We ran PBEsol on germanium carbide (P$\bar{4}$m2, No. 115) (remark: doubtful: it relaxed to a cell whose proportions differ from the given one's by over 8%) and found that its unit-cell volume (Z = 4) is 97.73 Å³.